First-principles data

crystal	space group	method	result
KSnAs	P63mc	r2SCAN	unit cell volume 190.0 Å³; number of formula units Z 2
B2 ruthenium monoaluminide	-	PBEsol	unit cell volume (Z = 1) 26.36 Å³